Rb2AgTaS4 [Fddd] / r2SCAN+rVV10 / single-crystal elastic constant C11 66.0 GPa / single-crystal elastic constant C12 11.8 GPa / single-crystal elastic constant C13 10.2 GPa / single-crystal elastic constant C22 29.1 GPa / single-crystal elastic constant C23 11.3 GPa / single-crystal elastic constant C33 30.6 GPa
WTeSe [C2/m, no. 12] / r2SCAN+rVV10 / single-crystal elastic constant C44 51.7 GPa / single-crystal elastic constant C55 29.7 GPa / single-crystal elastic constant C66 22.7 GPa / single-crystal elastic constant C15 -10.0 GPa / single-crystal elastic constant C25 -18.4 GPa / single-crystal elastic constant C35 -48.9 GPa
Ta6NbIr [Cmmm, no. 65] / r2SCAN / single-crystal elastic constant C44 63.0 GPa / single-crystal elastic constant C55 56.9 GPa / single-crystal elastic constant C66 47.9 GPa
CaCrF5 [C2/c, no. 15] / r2SCAN+U / single-crystal elastic constant C44 38.6 GPa / single-crystal elastic constant C55 64.1 GPa / single-crystal elastic constant C66 18.9 GPa / single-crystal elastic constant C15 61.6 GPa / single-crystal elastic constant C25 -19.3 GPa / single-crystal elastic constant C35 -27.3 GPa
Ca2ZrVO6 [P21/c, no. 14] / r2SCAN+U / single-crystal elastic constant C11 282 GPa / single-crystal elastic constant C12 145 GPa / single-crystal elastic constant C13 98.5 GPa / single-crystal elastic constant C22 302 GPa / single-crystal elastic constant C23 101 GPa / single-crystal elastic constant C33 319 GPa
Sr2GaAlS5 [Cmc21, no. 36] / r2SCAN / single-crystal elastic constant C44 27.9 GPa / single-crystal elastic constant C55 34.0 GPa / single-crystal elastic constant C66 34.6 GPa
Y2Rh3Ge [R-3m, no. 166] / r2SCAN / single-crystal elastic constant C11 244 GPa / single-crystal elastic constant C12 79.3 GPa / single-crystal elastic constant C13 106 GPa / single-crystal elastic constant C33 271 GPa / single-crystal elastic constant C44 31.6 GPa / single-crystal elastic constant C14 5.5 GPa
C15H26Br2N2Zn [P1, no. 1] / r2SCAN+rVV10 / single-crystal elastic constant C24 -0.3 GPa / single-crystal elastic constant C25 -0.9 GPa / single-crystal elastic constant C26 -3.0 GPa / single-crystal elastic constant C34 1.2 GPa / single-crystal elastic constant C35 0.9 GPa / single-crystal elastic constant C36 -1.0 GPa
CaV2O6 [C2/c] / r2SCAN / single-crystal elastic constant C46 -3.4 GPa
C30H22Cl4CuN8O4 [P-1] / r2SCAN+rVV10 / single-crystal elastic constant C11 20.5 GPa / single-crystal elastic constant C12 16.1 GPa / single-crystal elastic constant C13 6.9 GPa / single-crystal elastic constant C22 39.3 GPa / single-crystal elastic constant C23 5.0 GPa / single-crystal elastic constant C33 29.9 GPa
Sr2OTe [P4/nmm, no. 129] / r2SCAN+rVV10 / single-crystal elastic constant C11 77.4 GPa / single-crystal elastic constant C12 66.2 GPa / single-crystal elastic constant C13 16.3 GPa / single-crystal elastic constant C33 96.4 GPa / single-crystal elastic constant C44 17.4 GPa / single-crystal elastic constant C66 51.8 GPa
CuNiF4 [P21/c, no. 14] / r2SCAN+U / single-crystal elastic constant C44 46.4 GPa / single-crystal elastic constant C55 34.1 GPa / single-crystal elastic constant C66 83.9 GPa / single-crystal elastic constant C15 14.6 GPa / single-crystal elastic constant C25 -4.3 GPa / single-crystal elastic constant C35 15.7 GPa